In1 S4 Sn2 (C2/m) by r2SCAN+rVV10 => volume of the unit cell (Z = 2) 340.8 Å³
C2 Ge1 Si2 Sn1 (Cm) by rSCAN => unit cell volume (12 atoms) 182.4 Å³